Calculated properties

| Crystal | Space group | Functional | Remark | Result |
|---|---|---|---|---|
| C2F6Hg2O6S2 | P-1, No. 2 | SevenNet-0+D3(BJ) (machine-learned potential) | - | unit cell volume 274.1 Å³; number of atoms in the cell 18; volume per atom 15.23 Å³ |
| Y2GaAl | P4/mmm | rSCAN | - | unit cell volume (4 atoms) 91.89 Å³ |
| LiTlBr2 | Cmcm | HSE | - | cell volume 491.1 Å³; number of formula units Z 4; volume per atom 30.69 Å³ |
| Ir2Ga2Sn | P-3m1, No. 164 | PET-OMat-S (machine-learned potential) | - | unit cell volume 89.25 Å³; number of formula units Z 1 |
| V6Co7Ge16 | Fm-3m, No. 225 | GGA-PBE | - | unit cell volume 1660 Å³; number of formula units Z 4; volume per atom 14.31 Å³ |
| Pb2FeTaO6 (lead ferrotantalate) | P4/mmm, No. 123 | MS2 | not the ground state; doubtful: the run may have ended in a false, metastable or unconverged electronic or spin state | unit cell volume 122.7 Å³; number of atoms in the cell 10 |
| MgCdS2 | Pmn21, No. 31 | r2SCAN+rVV10 | - | cell volume 189.7 Å³; number of atoms in the cell 8 |
| Ni2CoAl3 | P4/mmm, No. 123 | MACE-MPA-0 (machine-learned potential) | - | unit cell volume (6 atoms) 71.24 Å³ |
| ZrNbN2 | P4/mmm | r²SCAN | - | volume of the unit cell 45.53 Å³; number of atoms in the cell 4; volume per atom 11.38 Å³ |
| GaAlNP | P3m1 | PET-OMat-S (machine-learned potential) | - | unit cell volume 61.75 Å³; number of atoms in the cell 4 |
| WTiV2O8 | P2/m, No. 10 | MACE-MPA-0 (machine-learned potential) | - | conventional cell volume (12 atoms) 133.5 Å³ |
| Sc2InGaN4 | Cmmm, No. 65 | r2SCAN+rVV10 | - | conventional cell volume (16 atoms) 180.2 Å³; volume per atom 11.26 Å³ |
| CaTa2O6 (calcium metatantalate) | Fm-3m, No. 225 | SevenNet-0 (machine-learned potential) | - | unit cell volume (36 atoms) 499.9 Å³; volume per atom 13.88 Å³ |
| Fe7Pd | Im-3m, No. 229 | HSEsol | - | unit cell volume (16 atoms) 196.7 Å³; volume per atom 12.29 Å³ |
| InGaAs2 | P3m1, No. 156 | GGA-PBEsol | - | cell volume V 101.8 Å³; number of formula units Z 1 |
| Y2OsAgC | P4/mmm, No. 123 | HSE | - | unit cell volume 96.20 Å³; number of formula units Z 1; volume per atom 19.24 Å³ |
| MoAs2 (molybdenum diarsenide) | Pa-3, No. 205 | r²SCAN | - | unit-cell volume (Z = 4) 247.3 Å³ |
| Zr3SSe5 | P3m1, No. 156 | PET-OMat-S+D3(BJ) (machine-learned potential) | - | unit cell volume (9 atoms) 215.5 Å³ |
| Ga5N2Sb3 | R3m, No. 160 | r2SCAN+D3(BJ) | - | cell volume V (hexagonal axes, 30 atoms) 632.8 Å³ |
| Pt2Ni2GeSi3 | Pm, No. 6 | GGA-PBEsol | - | unit-cell volume 108.9 Å³; number of formula units Z 1; volume per atom 13.61 Å³ |
| Li5PO | F-43m, No. 216 | GGA-PBEsol | - | unit cell volume 401.3 Å³; number of formula units Z 4 |
| NiCu6 | C2/m | PET-OMat-S (machine-learned potential) | - | cell volume 162.4 Å³; number of formula units Z 2; volume per atom 11.60 Å³ |
| BaAl2S4 (barium aluminum sulfide) | I422, No. 97 | GGA-PBEsol | - | cell volume (14 atoms) 345.5 Å³; volume per atom 24.68 Å³ |
| Mo3WS8 | Pmm2, No. 25 | GFN1-xTB (tight binding) | doubtful: it relaxed to a cell whose proportions differ from the given one's by over 8% | unit-cell volume 210.9 Å³; number of formula units Z 1; volume per atom 17.57 Å³ |
| BaSnO2Se | P4/mmm, No. 123 | GGA-PBE | - | cell volume 99.99 Å³; number of atoms in the cell 5 |
| BaGa2Te4 | P4/nbm | r2SCAN+rVV10 | - | conventional cell volume 485.7 Å³; number of atoms in the cell 14 |
| Cs3As2I9 | P-3m1, No. 164 | r2SCAN+rVV10 | - | volume of the conventional unit cell 581.3 Å³; number of atoms in the cell 14; volume per atom 41.52 Å³ |
| LiVTe2 | C2/m, No. 12 | r²SCAN | - | volume of the unit cell (8 atoms) 187.8 Å³ |
| Ga2GeTe4 | Fd-3m, No. 227 | r2SCAN+rVV10 | - | volume of the unit cell 1636 Å³; number of atoms in the cell 56 |
| TiF (titanium(I) fluoride) | R-3m, No. 166 | r2SCAN+D3(BJ) | - | volume of the conventional unit cell (hexagonal axes, Z = 6) 154.5 Å³ |
| CdZn4SeTe4 | Imm2 | PET-OMat-S (machine-learned potential) | - | cell volume V 591.1 Å³; number of formula units Z 2 |
| KBr3 (potassium tribromide) | Pnma, No. 62 | r²SCAN | - | volume of the conventional unit cell (16 atoms) 532.8 Å³ |